PBEsol predicts that Pb2SnS2Se (space group P-3m1) has an E_form of -0.51 eV/atom.